Computed values

| compound | symmetry | system | method | remark | result |
|---|---|---|---|---|---|
| SnAg$_{7}$Se$_{6}$ | R3 | - | r²SCAN | - | PDOS(E$_{F}$) of silver 4d orbitals per eV per atom of Ag 0.29; PDOS(E$_{F}$) of tin 5s orbitals per eV per atom of Sn 0.024; PDOS(E$_{F}$) of tin 5p orbitals per eV per atom of Sn 0.065; PDOS(E$_{F}$) of selenium 4p orbitals per eV per atom of Se 1.17 |
| Zn$_{5}$VTi$_{4}$ | Pmmm | - | r²SCAN | - | avg. Bader charge (Ti) 1.00 e; avg. Bader charge (V) 0.58 e; avg. Bader charge (Zn) -0.92 e |
| tetragonal CaHI(001)/cubic NbFeSb(110) heterointerface | - | - | r2SCAN+rVV10 with HSE06 band edges | - | VBO (CaHI relative to NbFeSb) -2.55 eV; CBO (CaHI relative to NbFeSb) 0.11 eV |
| RuAgO$_{4}$ | I4$_{1}$/a | (101) face, Ag-terminated, with O beneath | r²SCAN | - | work function 5.34 eV |
| MoZr$_{3}$HfC$_{5}$ | R3m | carbon-site boron ($\mathrm{B_{C}}$) (site 3 of 5), substitution level 1/15 | GGA-PBEsol | - | ΔE$_{sub}$ 1.15 eV |
| glassy Si-H-C (25 at.% H and 11 at.% C, balance Si, 2.160 g/cm3) | - | - | r²SCAN | a learned potential made the glass | ε$_{s}$ 13.203 |
| InAsSe3 | Cmc21 | Se on In's site, in the growth that favours it most | r2SCAN+rVV10 with HSE06 band edges | further charges may be stable | E$_{form}$ (E$_{F}$ at midgap) 1.11 eV |
| Fe$_{2}$MnF$_{6}$ | P4$_{2}$/mnm | - | r2SCAN+U | - | antiferromagnetic transition temperature 63 K; mean-field transition temperature T$_{MF}$ 84 K; Curie-Weiss temperature θ$_{CW}$ -75 K; spin wave (SW) bandwidth W$_{SW}$ 11 meV; max. magnon speed 3.3 km/s; lowest spin-wave speed c$_{min}$ 2.5 km/s |
| ZrCu2Ga | Fm-3m | -2.25% uniaxial strain along [111] | r²SCAN | - | lowest ω$_{opt}$(Γ) (< 0 if imaginary) 136.4 cm^-1 |
| CsSeCN (cesium selenocyanate) | Pnma | - | r2SCAN and r2SCAN+rVV10 | - | total (electronic + ionic) dielectric constant 5.1 |
| Cr$_{2}$AlSrO$_{8}$ | Cm | - | HSE | - | maximum absolute local magnetic moment on Cr (atomic-sphere integration) 0.71 Bohr magnetons |
| Pd$_{2}$Y$_{3}$Ge$_{4}$ | C2/m | - | r²SCAN | - | PDOS(E$_{F}$) of yttrium 4d orbitals per eV per atom of Y 0.46; PDOS(E$_{F}$) of palladium 4d orbitals per eV per atom of Pd 0.20; PDOS(E$_{F}$) of germanium 4s orbitals per eV per atom of Ge 0.020; PDOS(E$_{F}$) of germanium 4p orbitals per eV per atom of Ge 0.23 |